InLiS₂ in Pmmm | PBE | conventional cell volume 101.1 Å³ | number of atoms in the cell 4 | volume per atom 25.28 Å³
V2CrGe6 in C222 | r2SCAN | conventional cell volume 261.4 Å³ | number of formula units Z 2
Bi₂In₆Hg in R3̄m | PBE | conventional cell volume (hexagonal axes) 792.2 Å³ | number of formula units Z 3
2H-Si | modified Tersoff (force field) | conventional cell volume (4 atoms) 80.21 Å³
trigonal BaSi₂ in P3̄m1 | PBEsol | conventional cell volume (3 atoms) 73.36 Å³
Bi₂Sr₂O₅ in P2₁/m | HSE06 | conventional cell volume (Z = 2) 345.4 Å³
RhLaP in P6₃/mmc | PET-OMat-S (machine-learned potential) | conventional cell volume 124.3 Å³ | number of formula units Z 2 | volume per atom 20.71 Å³
Ni₄ZrSrP₄ in C2/m | PBEsol | conventional cell volume (20 atoms) 273.1 Å³ | volume per atom 13.65 Å³
TiSnPb₂O₆ in P4mm | PBEsol | conventional cell volume (10 atoms) 131.7 Å³
HgSnB₂O₆ in R3̄ | r²SCAN+rVV10 | conventional cell volume (hexagonal axes, Z = 3) 327.6 Å³ | volume per atom 10.92 Å³
Co2Rh3Pt2 in C2/m | r2SCAN | conventional cell volume (Z = 2) 190.5 Å³ | volume per atom 13.61 Å³
Ge in Cmcm | r2SCAN | conventional cell volume 182.6 Å³ | number of atoms in the cell 8